Calculated properties

Task: estimate the r2SCAN meta-GGA result for Pd4CuAu4 (I4/mmm).
Answer: energy above hull 28 meV/atom, cohesive energy 3.87 eV/atom, states at Fermi level 0.53 per eV per atom, unenhanced Sommerfeld coefficient 11.16 mJ/(mol K²), density 15.01 g/cm³ and formation energy with spin-orbit coupling -0.106 eV/atom

Task: estimate the r2SCAN meta-GGA result for BaCuSF (P4/nmm).
Answer: isochoric heat capacity (50 K) 35.2 J/(mol K), isochoric heat capacity (100 K) 65.2 J/(mol K), isochoric heat capacity (200 K) 87.6 J/(mol K), isochoric heat capacity (298 K) 94.0 J/(mol K), isochoric heat capacity (600 K) 98.4 J/(mol K) and isochoric heat capacity (1000 K) 99.2 J/(mol K)

Task: estimate the r2SCAN meta-GGA result for SrCeCu$_2$Si$_2$ (P-3m1).
Answer: energy above hull 0.0 meV/atom, cohesive energy 4.35 eV/atom, states at Fermi level 0.12 per eV per atom, unenhanced Sommerfeld coefficient 1.62 mJ/(mol K²) and density 5.44 g/cm³

Experiment gives Ag0.5Au0.5 (alloy, Fm-3m) a formation enthalpy of -0.95 kcal/mol, or -0.0412 eV/atom (solid solution).
Q: What does r2SCAN meta-GGA give for AgAu (Pmmn)?
A: The energy above hull is 26 meV/atom, the cohesive energy is 3.20 eV/atom, the states at Fermi level is 0.27 per eV per atom, the unenhanced Sommerfeld coefficient is 1.28 mJ/(mol K²), the density is 14.53 g/cm³ and the formation energy with spin-orbit coupling is -0.050 eV/atom.

Q: What does r2SCAN meta-GGA give for amorphous Co88P12 (remark: a learned potential made the glass; some cells are partly ordered)?
A: The vibrational entropy at 300 K is 3.51 k_B per atom and the zero-point energy is 38.1 meV/atom.

Task: estimate the PET-OMAD-S (machine-learned potential) result for MgCu$_2$SiTe$_4$ (I-42m).
Answer: lowest optical phonon at the zone centre (negative if imaginary) 42.00 cm⁻¹, mean linear thermal expansion coefficient at 300 K 9.728 10⁻⁶/K, mean Grüneisen parameter at 300 K 1.037, heat capacity at constant pressure at 300 K 190.00 J/(mol K) and entropy at 298.15 K 314.16 J/(mol K)

Q: What does r2SCAN meta-GGA give for Nb$_2$PdTe$_4$ (C2/m)?
A: The energy above hull is 46 meV/atom, the cohesive energy is 4.21 eV/atom, the states at Fermi level is 0.59 per eV per atom, the unenhanced Sommerfeld coefficient is 9.66 mJ/(mol K²), the density is 7.91 g/cm³ and the formation energy with spin-orbit coupling is -0.481 eV/atom.

Q: What does r2SCAN+U+rVV10 give for CuNiI$_4$ (C2)?
A: The energy above hull is 133 meV/atom, the states at Fermi level is 0.75 per eV per atom, the unenhanced Sommerfeld coefficient is 10.62 mJ/(mol K²), the density is 5.34 g/cm³ and the formation energy with spin-orbit coupling is -0.143 eV/atom.